1. Au<sub>12</sub>TlSn<sub>6</sub> (No. 148): r2SCAN+rVV10 cell volume V (hexagonal axes) 1248 Å³, number of formula units Z 3, volume per atom 21.89 Å³
2. EuMg<sub>5</sub> (No. 216): r²SCAN cell volume V (Z = 4) 625.6 Å³
3. MoSbBi (I4/mmm): rVV10 cell volume V (Z = 4) 317.6 Å³, volume per atom 26.46 Å³
4. Fe<sub>2</sub>AlB<sub>2</sub> MAB phase: r²SCAN cell volume V (10 atoms) 90.60 Å³, volume per atom 9.060 Å³
5. YAlGeO<sub>5</sub> (No. 55): r²SCAN cell volume V 338.6 Å³, number of atoms in the cell 32, volume per atom 10.58 Å³
6. HfTi<sub>3</sub>CrN<sub>4</sub> (No. 8): PBEsol cell volume V (18 atoms) 186.3 Å³
7. MoPt<sub>2</sub> (No. 71): r2SCAN+SOC cell volume V 90.52 Å³, number of atoms in the cell 6, volume per atom 15.09 Å³
8. La<sub>2</sub>NiInC (No. 123): PBEsol cell volume V 108.4 Å³, number of atoms in the cell 5
9. Ta<sub>3</sub>HfW<sub>2</sub> (No. 123): optB86b-vdW cell volume V (6 atoms) 106.4 Å³
10. LiRu<sub>2</sub>Sb (No. 225): r²SCAN cell volume V 230.4 Å³, number of formula units Z 4
11. La<sub>3</sub>Ti<sub>2</sub>N<sub>3</sub>O<sub>4</sub> (No. 119): SevenNet-0 (machine-learned potential) cell volume V (Z = 2) 324.0 Å³
12. GeSb2Se4 (R3m): LDA cell volume V (hexagonal axes, 21 atoms) 512.1 Å³
13. PbIF<sub>7</sub> (No. 113): PBE cell volume V (18 atoms) 352.6 Å³
14. Co<sub>2</sub>Ni<sub>2</sub>Cu<sub>3</sub>Pd (No. 25): PBE cell volume V 95.16 Å³, number of atoms in the cell 8
15. MgAl<sub>2</sub> (No. 164): PET-MAD-S 1.6 (machine-learned potential) cell volume V (6 atoms) 107.5 Å³, volume per atom 17.92 Å³
16. Cu2In2SeS3 (C2): HSE06 cell volume V 357.3 Å³, number of formula units Z 2
17. B2 iron monosilicide: r²SCAN cell volume V 20.32 Å³, number of formula units Z 1
18. AuSbF4 (Cmmm): optB88-vdW cell volume V (12 atoms) 223.3 Å³
19. Bi<sub>2</sub>Cd<sub>3</sub>I<sub>12</sub> (No. 177): r2SCAN+rVV10 cell volume V 1073 Å³, number of formula units Z 1, volume per atom 63.11 Å³
20. In<sub>2</sub>Ga<sub>2</sub>As<sub>3</sub>P (No. 156): PBE cell volume V 209.1 Å³, number of formula units Z 1, volume per atom 26.14 Å³
21. chalcopyrite copper indium diselenide (No. 122): PET-OMat-S (machine-learned potential) cell volume V (Z = 4) 405.8 Å³
22. V<sub>4</sub>SiSb<sub>2</sub> (No. 140): r²SCAN cell volume V 474.0 Å³, number of atoms in the cell 28, volume per atom 16.93 Å³
23. Fe<sub>3</sub>Ag<sub>3</sub>Sb<sub>2</sub> (No. 99): PBEsol cell volume V 128.6 Å³, number of formula units Z 1
24. NdRh3C (Pm-3m): PBEsol cell volume V 72.55 Å³, number of atoms in the cell 5, volume per atom 14.51 Å³